r2SCAN gives Ba2Sr8Pd (P-1, no. 2) a bulk modulus B of 12 GPa. r²SCAN+rVV10 predicts that C10H14CoN8O2 (P-1, no. 2) has an avg. spin mag. moment per Co (own + induced) of 3 Bohr magnetons. r²SCAN+U gives MnZr4(PO4)6 (R-3, no. 148) a high-frequency edge of the phonon DOS of 1274 cm^-1, a highest LO phonon frequency at Γ of 1270 cm^-1, a mean vibrational frequency of 487 cm^-1, a Debye temperature θD from the average phonon frequency of 934 K, a largest frequency gap in the phonon band structure of 278 cm^-1 and a zero-point energy of 90.6 meV atom⁻¹. r2SCAN predicts that VFe6Si (P4/mmm, no. 123) has a density of states at the Fermi level of 0.72 per eV per atom. HSE06 predicts that KPdPu2S4 (Cmcm, no. 63) has a calculated bandgap Eg for a single spin orientation of 2.19 eV. HSE06+SOC predicts that Ba3Mg2Cu2P4 (P-3m1, no. 164) has a S (undoped, 600 K) of 207 uV/K and a S (undoped, 900 K) of 134 uV/K. r2SCAN predicts that Sr2BN2Cl (Pnma) (at 300 K) has a κL,a of 1.7 W/(m·K), a lattice thermal conductivity κl in the b direction of 3.5 W/(m·K) and a lattice part of the thermal conductivity along c of 1.5 W/(m·K). r²SCAN+rVV10 predicts that AlSiTe3 (P-31m, no. 162) has a lowest optical phonon frequency at Γ of 69 cm^-1, a wavenumber of the highest vibrational mode at the Brillouin zone center with TO–LO splitting of 508 cm^-1 and an out-of-plane static dielectric constant of 6.75. r2SCAN gives Sc5Mg4Pt4 (I4/m, no. 87) a Drude plasma frequency of 2.61 eV, a square root of the mean-square Fermi velocity of 2.57 ×10⁵ m/s, a resistivity–mean free path product (ρλ) of 20.2 ×10⁻¹⁶ Ω m², a lowest free-carrier plasma energy of 2.35 eV, a largest principal plasma frequency of 3.07 eV and a ρ × λ (best axis) of 15.3 ×10⁻¹⁶ Ω m². TASK predicts that Ag2HgGeS2Te2 (Aem2, no. 39) has an electron band mass of 0.12 m_0. r²SCAN+rVV10 predicts that melt-quenched amorphous Si-N-B (30 at.% N and 29 at.% B, balance Si, 2.800 g/cc) (remark: a learned potential made the glass) has a constant-volume specific heat (harmonic approximation, 500 K) of 1.04 kJ/(kg K) and a constant-volume specific heat (harmonic approximation, 600 K) of 1.11 kJ/(kg K). r2SCAN gives HfTiAs (I4/mmm, no. 139) a shear modulus G of 77.4 GPa, a Young's modulus of 198 GPa, a lateral contraction ratio ν of 0.28, a crystal density of 9.67 g/cc, a modulus of hydrostatic compression of 152 GPa and an elastic anisotropy index Aᵁ of 0.67. r2SCAN predicts that GaAl5O9 (Cc, no. 9) has a bulk modulus B of 253 GPa. r2SCAN predicts that Ag2ZnSn (P4/mmm, no. 123) has an average QTAIM atomic volume of Ag of 18.6 Å^3, an average QTAIM atomic volume of Zn of 15.2 Å^3 and an average QTAIM atomic volume of Sn of 21.5 Å^3. r²SCAN and HSE06 gives CuP3O9 (Cc) (remark: signs depend on the cell's orientation) a piezoelectric constant e31 of -0.07 C m⁻², a piezoelectric constant e32 of -0.09 C m⁻², a piezoelectric constant e33 of 0.02 C m⁻² and a piezoelectric constant e35 of 0.09 C m⁻². PBEsol+DMFT at 600 K predicts that Z phase (CrTaN) (double counting: following, bands: pbesol, kelvin: 600) has a magnetic-ion character at the poorer band edge in DMFT, set to 0 if gapless or if a wide band determines the gap of 0.00 %. r2SCAN predicts that Mg4Ag4Ga3 (C2/m, no. 12) has an unscreened intraband plasma energy of 5.69 eV, a minimum unscreened plasma energy over polarizations of 4.46 eV, an energy of the lowest plasmon mode of 10.83 eV, a LSPR quality factor −ε′/ε″ (λ = 633 nm) of 0.40, an absorptance averaged over the solar spectrum in the opaque limit of 26 % and a fraction of daylight transmitted by a 10-nm-thick film of 13 %. PBEsol gives a V_Ga^{0} center (site 3 of 5) in Ga5As2Sb3 (Cm, no. 8) (30-atom cell, μi = μi(pure element)) (remark: doubtful) a defect formation energy of 2.3 eV. HSE06 gives a (0 1 0)-oriented Ca2MnVO6 surface (P21/m, no. 11) (2 O termination above MnV, from the bulk band edges) a valence band maximum below the vacuum level of 7.2 eV. r²SCAN+U gives LiCeP4O12 (C2/c, no. 15) an electric field gradient Vzz at Li of -0.11 ×10²¹ V/m², an electric field gradient asymmetry η at the lithium nucleus of 0.34, a magnitude of e²qQ/h at the Li site of 0.107 MHz and a highest ν_NQR(Li) of 0.054 MHz. optB88-vdW+U gives Li2HgSiSSe3 (Cm, no. 8) (remark: doubtful) a hole conductivity effective mass (directional harmonic mean) of 1.076 m_0. HSE06 predicts that K4MgMo3O12 (P-1, no. 2) has a calculated band gap of 5.9 eV. r2SCAN predicts that CaAgO2 (C2/m) has an optical absorption per unit volume of a small spherical particle in water between 400 and 700 nm of 34 μm²/μm³ and an optical absorption per unit volume of a small spherical particle in water between 700 and 1350 nm of 5.3 μm²/μm³. r2SCAN predicts that Y3Mg4Ag (P4/mmm, no. 123) has a lightness (L*) of 82, a CIELAB a* of 2, a b* of 4 and a chroma C* of 5. r2SCAN predicts that Ta10Ga6N (P-31m) has a wavenumber shift per unit pressure of the highest-lying mode of 3.4 cm-1/GPa, a mode Grüneisen parameter γ(ω_max) of 1.46, a minimum of −∂ln ωi/∂ln V over modes with ωi ≥ 50 cm-1 of 1.46 and an elastic bulk modulus of 208 GPa. LDA predicts that YAu3O6 (C2/m, no. 12) has an electron band mass of 2.19 m_0. SevenNet-0 (machine-learned potential) predicts that Ba3In2O5Se (P4/mmm) has a Hill-averaged shear modulus GH of 24.38 GPa, a Young's modulus E in the Hill approximation of 65.12 GPa, a C11 of 116.7 GPa, a C12 of 87.44 GPa, a C13 of 38.22 GPa and a C33 of 74.53 GPa. r2SCAN gives Rh4SbAs3 (Pm, no. 6) a bulk modulus B of 160 GPa. r2SCAN gives Sr2InRuO6 (C2/m, no. 12) a total magnetic moment per atom of 0.0 μB per atom. r²SCAN+U predicts that NaAgFeCl4 (I212121) has a calculated direct band gap of 2.73 eV. r2SCAN predicts that NaTlS2O7 (P-1, no. 2) has an electron occupation of the 6s subshell per thallium atom of 1.9, an occupied Tl 6s band center relative to the valence band maximum of -1.60 eV, an electron occupation of the 6p subshell per thallium atom of 0.4, an occupied Tl 6p band center relative to the valence band maximum of -3.73 eV, an electron occupation of the 3p subshell per sulfur atom of 1.3 and an occupied S 3p band center relative to the valence band maximum of -6.27 eV. r2SCAN gives LiScAgIn (F-43m, no. 216) an orbital-resolved DOS at EF for Sc 3d (eV⁻¹ per Sc atom) of 0.43, an orbital-resolved DOS at EF for Ag 4d (eV⁻¹ per Ag atom) of 0.019, an orbital-resolved DOS at EF for In 5s (eV⁻¹ per In atom) of 0.002 and an orbital-resolved DOS at EF for In 5p (eV⁻¹ per In atom) of 0.063.